First-principles data

At the r2SCAN + spin-orbit coupling level, CuAu-I-type GaSb0.5As0.5 (remark: The undoped crystal's own electrons and holes change the coefficient by 10 μV/K or more up to 10¹⁹ per cm³ at 600 K and up to 10¹⁹ at 900 K, and the second set's often at heavier doping and lower temperature too. Those values, of which some even have their sign reversed, hang on the gap, and on giving electrons and holes the same relaxation time. r2SCAN usually makes a gap too narrow. HSE06 gives these bands a gap of 0.47 eV) shows a Seebeck coefficient S of the undoped material at 300 K of -219 μV K⁻¹, a Seebeck coefficient S of the undoped material at 600 K of -150 μV K⁻¹ and a Seebeck coefficient S of the undoped material at 900 K of -115 μV K⁻¹. At the r2SCAN + spin-orbit coupling level, the silver scandium sulfide AgScS2 [P-3m1] (remark: The undoped crystal's own electrons and holes change the coefficient by 10 μV/K or more up to 10¹⁸ per cm³ at 900 K, and the second set's often at heavier doping and lower temperature too. Those values hang on the gap, and on giving electrons and holes the same relaxation time. r2SCAN usually makes a gap too narrow. HSE06 gives these bands a gap of 1.91 eV) shows an a-axis Seebeck coefficient α_a (undoped, T = 900 K) of 9 μV K⁻¹ and a thermopower S (undoped, c direction, 900 K) of 426 μV K⁻¹. At the r2SCAN + spin-orbit coupling level, In2Te3 (indium(III) telluride) [Imm2] (remark: The undoped crystal's own electrons and holes change the coefficient by 10 μV/K or more up to 10¹⁸ per cm³ at 600 K and up to 10¹⁹ at 900 K, and the second set's often at heavier doping and lower temperature too. Those values, of which some even have their sign reversed, hang on the gap, and on giving electrons and holes the same relaxation time. r2SCAN usually makes a gap too narrow. HSE06 gives these bands a gap of 0.86 eV) shows a thermopower S (undoped, c direction, 300 K) of -705 μV K⁻¹, a thermopower S (undoped, c direction, 600 K) of -402 μV K⁻¹ and a thermopower S (undoped, c direction, 900 K) of -328 μV K⁻¹. At the HSE06 + spin-orbit coupling level, the scandium osmium chloride Sc4OsCl4 [C2/c] shows a thermopower S (undoped, best-conducting direction, 600 K) of 850 μV K⁻¹, a thermopower S (undoped, best-conducting direction, 900 K) of 632 μV K⁻¹, a Seebeck coeff. (intrinsic, 2nd most conductive direction, 600 K) of -1088 μV K⁻¹, a Seebeck coeff. (intrinsic, 2nd most conductive direction, 900 K) of -796 μV K⁻¹, a S (undoped, third-best conducting axis, 600 K) of -1089 μV K⁻¹ and a S (undoped, third-best conducting axis, 900 K) of -778 μV K⁻¹. At the HSE06 + spin-orbit coupling level, the calcium lanthanum silver selenide Ca2LaAgSe4 [P2/m] shows a thermopower S (undoped, best-conducting direction, 900 K) of -548 μV K⁻¹, a Seebeck coeff. (intrinsic, 2nd most conductive direction, 900 K) of -492 μV K⁻¹ and a S (undoped, third-best conducting axis, 900 K) of 489 μV K⁻¹. According to r2SCAN + spin-orbit coupling, SrTeSe2 [Pm] (remark: The undoped crystal's own electrons and holes change the coefficient by 10 μV/K or more up to 10¹⁸ per cm³ at 600 K and up to 10¹⁹ at 900 K, and the second set's often at heavier doping and lower temperature too. Those values, of which some even have their sign reversed, hang on the gap, and on giving electrons and holes the same relaxation time. r2SCAN usually makes a gap too narrow. HSE06 gives these bands a gap of 0.78 eV) has a Seebeck coefficient S of the undoped material at 300 K of -247 μV K⁻¹, a Seebeck coefficient S of the undoped material at 600 K of -163 μV K⁻¹ and a Seebeck coefficient S of the undoped material at 900 K of -158 μV K⁻¹. According to r2SCAN + spin-orbit coupling, the calcium bismuth oxide CaBi2O4 [Imma] has an a-axis Seebeck coefficient α_a (undoped, T = 900 K) of 113 μV K⁻¹, an undoped thermopower at 900 K with ∇T along b of 24 μV K⁻¹ and a thermopower S (undoped, c direction, 900 K) of -749 μV K⁻¹. According to HSE06 + spin-orbit coupling, the Hf-Be compound HfBe5 [P6/mmm] has an a-axis Seebeck coefficient α_a (undoped, T = 300 K) of 10 μV K⁻¹, an a-axis Seebeck coefficient α_a (undoped, T = 600 K) of 16 μV K⁻¹, an a-axis Seebeck coefficient α_a (undoped, T = 900 K) of 18 μV K⁻¹, a thermopower S (undoped, c direction, 300 K) of 9 μV K⁻¹, a thermopower S (undoped, c direction, 600 K) of 16 μV K⁻¹ and a thermopower S (undoped, c direction, 900 K) of 19 μV K⁻¹.